BaPdAgGe2 (space group I-4m2) was studied in r2SCAN, where its Ba 5d partial density of states at the Fermi level per eV per Ba atom equals 0.52, its Pd 4d partial density of states at the Fermi level per eV per Pd atom equals 0.34, its Ag 4d partial density of states at the Fermi level per eV per Ag atom equals 0.088, its Ge 4s partial density of states at the Fermi level per eV per Ge atom equals 0.049 and its Ge 4p partial density of states at the Fermi level per eV per Ge atom equals 0.57.

RuGe2 (space group C2/m) (at 5 GPa) was studied in r2SCAN+SOC (remark: doubtful: the average over energy may be far from the value at the Fermi level itself, and can even change the other way), where its density of electronic states g(E) within roughly 0.2 eV on either side of the Fermi level equals 0.165 states/eV per atom.